| formula | symmetry | functional | remark | mixing energy relative to ScCuSnS₃ and ScAgSnS₃ in the Cmc21 structure [meV/atom] |
|---|---|---|---|---|
| Sc₂CuAgSn₂S₆ | Cm | DFT-PBEsol | doubtful: the cell and its end members may not have kept one structure | 16.86 |